DFT results

Crystal	Space group	Case	Method	Remark	Ea(NH3* dissociation, r2SCAN) [eV]	r2SCAN transition-state energy for NH3 dissociation [eV]	r²SCAN co-adsorption energy of adjacent NH3 fragments [eV]
HfCu6Al6	Immm	(010)-oriented surface	r²SCAN	on the Al side of (010), nearest to Al and Cu	1.05	-0.08	-1.30